Task: estimate the r2SCAN meta-GGA result for Cu2Ga2SeS3 in C2.
Answer: V/N 19 Å^3/atom